| formula | space group | case | method | remark | electronic specific heat coefficient [mJ/(mol K²)] | measured |
|---|---|---|---|---|---|---|
| La2Ni3ZnSb4 | P-4m2 | +0.5% uniaxial strain along [110] | PBEsol+DMFT | - | 10.01 | - |
| RhPtNiAl3 | P3m1 | - | PBEsol+DMFT | - | 7.560 | - |
| NbVN2 | P-6, no. 174 | - | PBEsol+DMFT | - | 0.684 | - |
| Ir4NiCu5 | P3m1, no. 156 | - | PBEsol+DMFT | - | 25.55 | - |
| Ti2IrCo2NiAl2 | P-4m2 | - | PBEsol+DMFT | - | 26.704 | - |
| A15 Nb3Sn | Pm-3n | -2% biaxial strain in the (110) plane | PBEsol+DMFT | - | 14.284 | unstrained Nb3Sn (Pm-3n): Sommerfeld coefficient = 54 mJ/(mol K²) (0 K, sintered powder, in 52 kG field) |
| Ti9Al4Ga2 | Cm | - | PBEsol+DMFT | - | 49.55 | - |
| TiV2Se6 | C2/m, no. 12 | 2D sheet, thickness of 2 layers | PBEsol+DMFT | - | 43.767 | - |
| WVSTe3 | P3m1 | - | PBEsol+DMFT | - | 23.448 | - |
| Ta5Ti3 | P4/mmm, no. 123 | - | PBEsol+DMFT | - | 41.880 | - |
| Mo2ZnO4 | Fd-3m, no. 227 | -1.5% uniaxial deformation along [110] | PBEsol+DMFT | doubtful: the k-mesh, or the interpolation on it, may be too coarse | 6.622 | - |
| Au2CoSn | F-43m | - | PBEsol+DMFT | - | 29.472 | - |
| Zr6RuRh | I4/mmm, no. 139 | - | PBEsol+DMFT | - | 19.296 | - |
| Ti3CuN2 | P63/mmc | - | PBEsol+DMFT | - | 12.954 | - |
| Ti5Si | R32, no. 155 | pressurized to 2.5 GPa | PBEsol+DMFT | - | 13.740 | - |
| Ba2CoIn | R3m | - | PBEsol+DMFT | - | 12.788 | - |
| Mo3Co3Cu | R3m, no. 160 | pressurized to 4 GPa | PBEsol+DMFT | - | 27.370 | - |
| Ni3S | C2/m, no. 12 | strained +5.4% in shear between [010] and [100] | PBEsol+DMFT | - | 15.128 | - |
| HfNi2Si2 | I4/mmm | -2% uniaxial strain along [001] | PBEsol+DMFT | - | 5.575 | - |
| MoS2 | P42/mnm | - | PBEsol+DMFT | - | 5.157 | - |
| FeGe2(100) | I4/mcm, no. 140 | 8.7 Å thick layer | PBEsol+DMFT | - | 30.99 | - |
| hexagonal NbSi2 | - | - | PBEsol+DMFT | - | 2.790 | Sommerfeld coefficient = 3.45 mJ/(mol K²) (low-temperature specific heat) |
| MgNi2AsP | Fmm2 | - | PBEsol+DMFT | - | 5.330 | - |
| Ti4RhAu3 | I4/mmm | - | PBEsol+DMFT | - | 27.816 | - |
| Mn3Ga | P63/mmc | - | PBEsol+DMFT | - | 80.96 | Mn3Ga (tetragonal DO22, I4/mmm): Sommerfeld coefficient = 19 mJ/(mol K²) (polycrystal, fit below 5 K, low-temperature specific heat) |
| TaTiCo2 | P4/mmm | 1 + 1 superlattice | PBEsol+DMFT | - | 23.772 | - |
| CoOs3Ga | Cm, no. 8 | - | PBEsol+DMFT | - | 14.285 | - |
| Ta3TiMo2Pt2 | I4mm, no. 107 | - | PBEsol+DMFT | - | 13.776 | - |
| bcc Mo | - | +1.5% uniaxial deformation along [001] | PBEsol+DMFT | - | 1.543 | unstrained Mo (Im-3m): Sommerfeld coefficient = 1.83 mJ/(mol K²) (natural isotopic composition) |
| Nb2RuCo | P4/mmm, no. 123 | - | PBEsol+DMFT | - | 15.660 | - |
| Pd2Ge3 | P6_3/mmc, no. 194 | - | PBEsol+DMFT | - | 3.745 | - |
| Co | P6/mmm, no. 191 | - | PBEsol+DMFT | - | 23.20 | Co (hex, P63/mmc): Sommerfeld coefficient = 4.7 mJ/(mol K²) |